DFT results

| Compound | Symmetry | Functional | Result |
|---|---|---|---|
| LiScTi$_{2}$O$_{6}$ | No. 146 | r²SCAN | volume of the unit cell (hexagonal axes) 312.6 Å³; number of atoms in the cell 30; volume per atom 10.42 Å³ |
| BaPt$_{2}$Ga | No. 194 | r²SCAN | volume of the unit cell (8 atoms) 190.1 Å³ |
| V$_{5}$Al | No. 65 | vdW-DF-cx | volume of the unit cell (Z = 2) 162.1 Å³; volume per atom 13.50 Å³ |
| Y3Mg3Ni2 | C2/m | r²SCAN | volume of the unit cell 366.4 Å³; number of atoms in the cell 16 |
| Pb2Zn3S2Se3 | R3m | WC | volume of the unit cell (hexagonal axes) 796.1 Å³; number of atoms in the cell 30; volume per atom 26.54 Å³ |
| monoclinic Li$_{2}$ZrO$_{3}$ | No. 15 | MS2 | volume of the unit cell 240.5 Å³; number of formula units Z 4 |
| ordered InP$_{0.5}$Sb$_{0.5}$ | No. 160 | GGA-PBEsol | volume of the unit cell (hexagonal axes) 358.3 Å³; number of atoms in the cell 12 |
| Ba2HfNbO6 | P4/mmm | MACE-MPA-0 (machine-learned potential) | volume of the unit cell 146.3 Å³; number of atoms in the cell 10 |